DFT results

Crystal  Symmetry  Method  Remark  Result
monoclinic Ni2CuZn  C2/m, no. 12  HSE06 hybrid DFT  doubtful  volume of the conventional unit cell (8 atoms) 96.57 Å³
orthorhombic HfVSiGe  Pmm2, no. 25  DFT (PBE)  -  volume of the conventional unit cell (Z = 2) 128.3 Å³
tetragonal Co2Pt4AuPd  P4mm, no. 99  EAM (force field)  -  volume of the conventional unit cell (8 atoms) 112.9 Å³; volume per atom 14.11 Å³
Cs2AgAuF6  I4/mmm  r2SCAN meta-GGA  -  volume of the conventional unit cell (20 atoms) 378.6 Å³
trigonal Li3Ag3NAs  P3m1, no. 156  DFT (PBE)  -  volume of the conventional unit cell 122.8 Å³; number of formula units Z 1; volume per atom 15.35 Å³
Mg2VI6  P-31m  r²SCAN+U+rVV10  -  volume of the conventional unit cell (9 atoms) 303.4 Å³
Li2TiF6  P42/mnm  DFT (PBE)  -  volume of the conventional unit cell (18 atoms) 199.2 Å³; volume per atom 11.07 Å³
InGa4AlSb6  P3m1  PET-OMAD-S (machine-learned potential)  -  volume of the conventional unit cell 355.2 Å³; number of formula units Z 1